Task: estimate the r2SCAN meta-GGA result for O7 Sb1 Sm3 (space group Cmcm, orthorhombic).
Answer: modulus of elasticity in shear 89.0 GPa, Young's modulus E 226 GPa, Poisson's coefficient ν 0.27, ρ 7.36 g cm⁻³, hydrostatic bulk modulus 164 GPa and AU 0.06

Q: What does r2SCAN meta-GGA give for Ca1 In1 Mg1 Y1 (space group F-43m, cubic)?
A: The modulus of elasticity in shear is 29.2 GPa, the Young's modulus E is 71.5 GPa, the Poisson's coefficient ν is 0.23, the ρ is 4.03 g cm⁻³, the hydrostatic bulk modulus is 43.5 GPa and the AU is 1.8.

Q: What does r2SCAN meta-GGA give for Au1 S2 Sc1 Se1 Sn1 (space group Cmcm, orthorhombic)?
A: The modulus of elasticity in shear is 23.6 GPa, the Young's modulus E is 61.3 GPa, the Poisson's coefficient ν is 0.30, the ρ is 5.98 g cm⁻³, the hydrostatic bulk modulus is 47.2 GPa and the AU is 2.2.

Task: estimate the r2SCAN meta-GGA result for Ba1 O9 Pb1 Si3 Sr1 (space group P-1, triclinic).
Answer: modulus of elasticity in shear 26 GPa and Young's modulus E 68 GPa

Q: What does DFT-LDA give for Ga1 Sn1 Sr1 (space group P-6m2, hexagonal)?
A: The modulus of elasticity in shear is 30 GPa and the Young's modulus E is 74 GPa.

Q: What does r2SCAN+U give for Mo3 Ni2 O8 (space group P63mc, hexagonal)?
A: The modulus of elasticity in shear is 63 GPa and the Young's modulus E is 170 GPa.

Q: What does r2SCAN meta-GGA give for BaMgSn (space group Pnma)?
A: The modulus of elasticity in shear is 23.7 GPa, the Young's modulus E is 57.8 GPa, the Poisson's coefficient ν is 0.22, the ρ is 4.77 g cm⁻³, the hydrostatic bulk modulus is 33.2 GPa and the AU is 1.1.

Q: What does r2SCAN meta-GGA give for Au1 O8 Ru1 S2 (space group P-1, triclinic)?
A: The modulus of elasticity in shear is 23.2 GPa, the Young's modulus E is 57.4 GPa, the Poisson's coefficient ν is 0.24, the ρ is 4.92 g cm⁻³, the hydrostatic bulk modulus is 20.9 GPa and the AU is 8.7.